Calculated properties

We ran DFT-r2SCAN on CsCo2P2 (I4/mmm) and found that its V/N is 19.7 Å³/atom.
We ran DFT-r2SCAN on tetragonal Co4InSn6 intermetallic (I-42m) and found that its Co 3d partial density of states at the Fermi level per eV per Co atom is 0.78, its In 5s partial density of states at the Fermi level per eV per In atom is 0.19, its In 5p partial density of states at the Fermi level per eV per In atom is 0.23, its Sn 5s partial density of states at the Fermi level per eV per Sn atom is 0.037 and its Sn 5p partial density of states at the Fermi level per eV per Sn atom is 0.18.